| crystal | symmetry | method | remark | electron effective mass [electron masses] |
|---|---|---|---|---|
| BO9WY3 | P6_3, no. 173 | r²SCAN | - | 2.80 |
| Na4YNp3Se8 | R-3m | r2SCAN+rVV10 | - | 0.48 |
| Cl4F2PtRb2 | I4/mmm, no. 139 | r2SCAN+rVV10 | - | 0.87 |
| Mg3Sb2 | R-3c | r2SCAN+rVV10 | - | 0.38 |
| AgAs2Ga3Se2 | P-4m2, no. 115 | r²SCAN | - | 0.07 |
| rosenhahnite (Ca3H2O10Si3) | - | r²SCAN | - | 0.49 |
| MnInF3 | Pm-3m | r2SCAN+U | - | 0.46 |
| Li2ScSe4Y | P2/m, no. 10 | r2SCAN+D3(BJ)-ATM | doubtful | 0.53 |
| F2OTe | Pnna, no. 52 | r2SCAN+rVV10 | - | 2.00 |
| rubidium tungstate | C2/m, no. 12 | r²SCAN | - | 0.56 |
| C6H4N4O3Zn | P2_1/c, no. 14 | r2SCAN+rVV10 | - | 6.80 |
| AlAs3B3Sb | Pm, no. 6 | TASK | doubtful | 0.27 |